Simulation summary

formula  symmetry  theory  result
Ag2TeO4  C2/m  r²SCAN  states at the Fermi level per eV per atom of its element (Ag 4d) 0.093; states at the Fermi level per eV per atom of its element (Te 5s) 0.003; states at the Fermi level per eV per atom of its element (Te 5p) 0.001; states at the Fermi level per eV per atom of its element (O 2p) 0.040
intermetallic La4CuZn3  #123  r²SCAN  states at the Fermi level per eV per atom of its element (La 5d) 1.44; states at the Fermi level per eV per atom of its element (La 4f) 0.13; states at the Fermi level per eV per atom of its element (Cu 3d) 0.17; states at the Fermi level per eV per atom of its element (Zn 3d) 0.020
Mg5Zn6Al  Immm  r²SCAN  states at the Fermi level per eV per atom of its element (Zn 3d) 0.006; states at the Fermi level per eV per atom of its element (Al 3p) 0.30
intermetallic UMn4Al8  #139  r²SCAN  states at the Fermi level per eV per atom of its element (U 6d) 0.43; states at the Fermi level per eV per atom of its element (U 5f) 0.95; states at the Fermi level per eV per atom of its element (Mn 3d) 0.61; states at the Fermi level per eV per atom of its element (Al 3p) 0.16